Calculated properties

Q: What does DFT-HSE06 give for the point defect N_O in Li₂C₆H₄O₈S₂·2H₂O (space group P1̄) (Wyckoff position 2i (0.11, 0.86, 0.65)) (remark: further charges may be stable)?
A: The (0/-1) thermodynamic transition level above the valence band edge is 1.54 eV and the (0/-1) thermodynamic transition level below the conduction band edge is 2.64 eV.